DFT results

LDA predicts that Y₂Pt₃Cu (R3̄m) has a volume per atom of 17 Å^3/atom.
r²SCAN gives HfPd₁₂Cu₆ (R3̄) a volume per atom of 14 Å^3/atom.